Computed values

Formula & Symmetry & System & Functional & Result & measured \\
\hline
Ca$_{2}$Mg$_{3}$Zn$_{4}$ & C2/m & - & r²SCAN & D(E$_{F}$) 0.49 per eV per atom & - \\
CoIr$_{2}$ & I4/mmm & - & r²SCAN & product of resistivity and electron mean free path along the least favourable axis 9.28 ×10⁻¹⁶ Ω m² & - \\
RbKNaSb & F-43m & (110) surface, 11.5 Å film & TASK & CBM depth below vacuum 0.46 eV & - \\
Rb$_{2}$MnFeC$_{6}$N$_{6}$ & Fm$\bar{3}$m & at the lattice parameters of Cs$_{2}$MnFeC$_{6}$N$_{6}$ & GGA-PBEsol & net magnetization 0.06 μB/atom & - \\
Rb2SiS3 & C2/m & holes & HSE06 + spin-orbit coupling & thermopower at 600 K for a doping level of 1e+18 cm⁻³ 755 uV/K; thermopower at 600 K for a doping level of 1e+19 cm⁻³ 556 uV/K; thermopower at 600 K for a doping level of 1e+20 cm⁻³ 359 uV/K; thermopower at 600 K for a doping level of 1e+21 cm⁻³ 169 uV/K & - \\
NdZnAl & P$\bar{6}$2m & - & r²SCAN & volume 21.8 Å³/atom & - \\
Sr$_{2}$Ru$_{3}$O$_{8}$ & C2/m & - & r²SCAN & net magnetization 0.00 μB/atom & - \\
Y$_{3}$Ni$_{3}$Al$_{8}$ & C2/m & - & r²SCAN & volume 17.2 Å³/atom & - \\
Ti$_{3}$NbRh$_{2}$ & P4/mmm & - & r²SCAN & R at λ = 450 nm 49 %; R at λ = 550 nm 53 %; R at λ = 633 nm 55 %; R at λ = 650 nm 56 % & - \\
Zr$_{5}$Ir$_{6}$In & Immm & - & r²SCAN & R at λ = 450 nm 47 %; R at λ = 550 nm 52 %; R at λ = 633 nm 55 %; R at λ = 650 nm 56 % & - \\
K$_{2}$SrCeF$_{8}$ & I$\bar{4}$m2 & - & r²SCAN & principal EFG component V$_{zz}$ at the Sr site -1.16 ×10²¹ V/m²; EFG asymmetry (Sr) 0.00; Sr quadrupolar coupling constant C$_{Q}$ (absolute value) 8.58 MHz; max. NQR freq. (Sr) 1.43 MHz; principal EFG component V$_{zz}$ at the Ce site -0.88 ×10²¹ V/m²; EFG asymmetry (Ce) 0.00 & - \\
ZrNH & P$\bar{6}$2m & - & the RPA on a second structure type (on r2SCAN's orbitals) & relative energy of the ZrBeSi-type phase in the random-phase approximation 112 meV/atom & - \\
Aurivillius-phase Bi$_{2}$W$_{2}$O$_{9}$ & Pbcn & - & HSE & computed band gap 3.59 eV & Bi2W2O9 (aurivillius-like): band gap = 3.0 eV \\
KH$_{4}$C$_{2}$PO$_{6}$ & P2$_{1}$ & - & r²SCAN & E$_{f}$ -1.39 eV per atom & - \\
LaNi$_{4}$Cu & P$\bar{6}$m2 & - & r²SCAN & principal EFG component V$_{zz}$ at the La site 7.65 ×10²¹ V/m²; EFG asymmetry (La) 0.00; La quadrupolar coupling constant C$_{Q}$ (absolute value) 38.1 MHz; max. NQR freq. (La) 8.17 MHz; principal EFG component V$_{zz}$ at the Cu site -6.17 ×10²¹ V/m²; EFG asymmetry (Cu) 0.00 & - \\
MnZn$_{2}$Al & P4/mmm & - & r²SCAN & R at λ = 450 nm 50 %; R at λ = 550 nm 57 %; R at λ = 633 nm 57 %; R at λ = 650 nm 58 % & - \\